formula & space group & case & theory & remark & result \\
\hline
Cs(NH$_3$)OH & P2$_1$/c & (0 0 1) slab, terminated by H (out of CsH$_2$) over H, N, a half layer of H, N, H, Cs, a half layer of H, H, CsH (out of CsH$_2$) and H & r2SCAN+rVV10 & - & surface energy 0.31 J/m2 \\
InTa$_6$Cl$_{18}$ & R-3 & - & r2SCAN shifted to the HSE06 gap & - & direct absorption at 589 nm 5.1 per μm \\
Ca$_4$EuO(BO$_3$)$_3$ & Cm & - & r2SCAN meta-GGA & - & shear modulus 43 GPa; Young's modulus 112 GPa \\
La2NiO4 & I4/mmm & (101) surface, ending in O over La, from the bulk band edges & r2SCAN+U & - & surface ionization energy 3.64 eV \\
In$_3$Sc$_2$Au$_2$Zn & P-4m2 & - & SevenNet-l3i5 (machine-learned potential) & - & shear modulus (Hill average) 8.92 GPa; Young's modulus (Hill average) 25.77 GPa; elastic constant C11 92.50 GPa; elastic constant C12 66.54 GPa; elastic constant C13 69.44 GPa; elastic constant C33 97.00 GPa \\
Rh5Ir3 & Pmm2 & - & r2SCAN meta-GGA & - & resistivity times mean free path along worst axis 4.91 ×10⁻¹⁶ Ω m² \\
Ba$_2$CaAlSi$_2$ & Ibam & - & r2SCAN meta-GGA & - & calculated band gap 0.00 eV \\
Nd4Si2O7Se3 & I41/amd & - & HSE06 hybrid DFT & 4f levels left out & calculated band gap 3.26 eV \\